Calculated properties

compound; space group; theory; result
Na2ZrSe3; C2/m; GGA-PBEsol; "conventional cell volume 562.1 Å³; number of atoms in the cell 24"
triclinic PbSi4Ge4C; P1, No. 1; r²SCAN; volume of the unit cell (10 atoms) 203.3 Å³
orthorhombic GeSi7; Pmm2, No. 25; Tersoff (force field); "unit cell volume 162.7 Å³; number of formula units Z 1"
hexagonal Ba-In-Sn compound Ba5In5Sn; P-6m2, No. 187; r²SCAN; "unit-cell volume (11 atoms) 400.6 Å³; volume per atom 36.42 Å³"
tetragonal BaCeAu4Ge4 (barium cerium gold germanide); P4/mmm, No. 123; r²SCAN; conventional cell volume (Z = 1) 217.1 Å³
monoclinic HfZrTi2S4Se4; C2/m, No. 12; r2SCAN+D3(BJ); "volume of the unit cell 533.4 Å³; number of formula units Z 2"
hexagonal Pd-Ag compound PdAg3; P63/mmc, No. 194; r²SCAN; conventional cell volume (8 atoms) 133.0 Å³
tetragonal Rb2Ca2PAs; P4mm, No. 99; vdW-DF3-opt1; "volume of the unit cell 195.5 Å³; number of formula units Z 1; volume per atom 32.59 Å³"
monoclinic MgSc7In8Te16 (magnesium scandium indium telluride); C2/m, No. 12; r²SCAN; unit cell volume (64 atoms) 1954 Å³
YIn3Ga3AlN8; Pm; DFT-LDA; "unit cell volume (16 atoms) 212.7 Å³; volume per atom 13.29 Å³"
anti-Ruddlesden-Popper Ca4Sb2O; I4/mmm, No. 139; HSE; "unit cell volume (14 atoms) 358.4 Å³; volume per atom 25.60 Å³"
rhombohedral Ni-Pd compound NiPd; R-3m, No. 166; DFT-LDA; unit cell volume (hexagonal axes, 6 atoms) 74.15 Å³
Pb2ZnO2Cl2; C2/m; DFT-LDA; "unit cell volume 261.8 Å³; number of formula units Z 2; volume per atom 18.70 Å³"
CdCl2-type MgCl2; -; r2SCAN+D4; "volume of the unit cell (hexagonal axes) 200.3 Å³; number of atoms in the cell 9"
cubic YbVO4 (ytterbium vanadium oxide); F-43m, No. 216; DFT-LDA; unit cell volume (Z = 4) 653.8 Å³
L12 Ni3Ge; -; DFT-LDA; "unit cell volume 42.88 Å³; number of formula units Z 1; volume per atom 10.72 Å³"